First-principles data

| formula | symmetry | theory | unit cell volume [Å³] | number of atoms in the cell |
|---|---|---|---|---|
| Al<sub>3</sub>P<sub>2</sub>As | C2/c, monoclinic | r²SCAN | 401.2 | 24 |